Simulation summary

Formula; Symmetry; Functional; Energy offset between the first and second valence bands [eV]
CaAgCl₃; C2/m; r2SCAN+rVV10; 0.15
Sc₃RhO₆; R-3; r²SCAN; 0.04
NaGa₂VO₆; C2/c; r²SCAN; 0.00
La₆UO₁₂; R-3; r²SCAN; 0.00